Computed values

At the r2SCAN+rVV10 level, CuY8Te4Se3 in R-3m, no. 166 shows a B0 of 68 GPa.
According to r2SCAN+rVV10, Pd2TlSe3 in P-3m1, no. 164 has a B0 of 38 GPa.
At the r2SCAN meta-GGA level, Hf2V2GeSi in P4mm shows a B0 of 169 GPa.
At the DFT (PBEsol) level, TlLa2MgN in P4/mmm, no. 123 shows a B0 of 74 GPa.
At the DFT (PBEsol) level, Cd2Ag2Cs2Te3Se in C2, no. 5 shows a B0 of 24 GPa.
According to DFT (PBEsol), Nb2CuSb3 in P-4m2, no. 115 has a B0 of 135 GPa.
According to r2SCAN meta-GGA, Fe2SrGe2 in C2/m, no. 12 has a B0 of 68 GPa.
According to r2SCAN meta-GGA, BaAgGa2Ge in Imm2 has a B0 of 56 GPa.
At the r2SCAN meta-GGA level, Sc6PS5 in C2/m, no. 12 shows a B0 of 101 GPa.
At the r2SCAN meta-GGA level, Mg6LaSi2 in P4/mmm, no. 123 shows a B0 of 54 GPa.
At the r2SCAN meta-GGA level, V2RuIr in P21/m shows a B0 of 266 GPa.
According to DFT (PBEsol), LuLaH4 in P4/nmm, no. 129 ((2,2) superlattice) has a B0 of 79 GPa.
According to r2SCAN meta-GGA, Ag2PtPdBa8 in P2/m, no. 10 has a B0 of 16 GPa.
At the MACE-MPA-0 (machine-learned potential) level, AgCo2Mg6 in P-3m1, no. 164 shows a B0 of 59 GPa.
According to DFT (PBEsol), Ba2CaRuS6 in I4/m has a B0 of 66 GPa.
According to r2SCAN meta-GGA, AlPd4La in Cmmm, no. 65 has a B0 of 132 GPa.
At the r2SCAN meta-GGA level, LuHf2Be2Ge2 in Immm shows a B0 of 125 GPa.
At the rVV10 level, AlCdIrTi in F-43m, no. 216 shows a B0 of 152 GPa.
According to PET-OMAD-S (machine-learned potential), W3NbCN3 in P-6m2, no. 187 has a B0 of 355 GPa.
According to vdW-DF2, IrYP in P-6m2, no. 187 has a B0 of 115 GPa.
According to PET-MAD-S 1.6+D3(BJ) (machine-learned potential), MgCu2SnSeTe3 in Cm has a B0 of 51 GPa.
At the rev-vdW-DF2 level, Pt3SSe5 in P31m, no. 157 shows a B0 of 58 GPa.
At the r2SCAN+U+rVV10 level, Fe3LiO2Cl6 in P-3m1, no. 164 shows a B0 of 33 GPa.
According to r2SCAN meta-GGA, InBiBa2O6 in Fm-3m, no. 225 has a B0 of 131 GPa.